{"compound": "As4CdP4Zn3", "space_group": "P1", "method": "DFT (PBEsol)", "unit cell volume [Å³]": 242.6, "number of formula units Z": 1}